First-principles data

compound  symmetry  system  theory  result
BaSrZn2Bi4  I4mm  -  r2SCAN+rVV10  L* 70; color coordinate a* -1; color parameter b* -13; metric chroma C*_ab 13
LaPdAu4  P-6m2  -  r²SCAN  electrical resistivity at 300 K 35.0 uOhm cm
La2Ir5B4  Fmmm  -  r²SCAN  ρλ along the worst axis 51.3 ×10⁻¹⁶ Ω m²
Sc₃GaO  -  (110)-oriented film, with a thickness of about 13 Å, orientation given in the ordered crystal's own axes  r²SCAN  work function φ 3.09 eV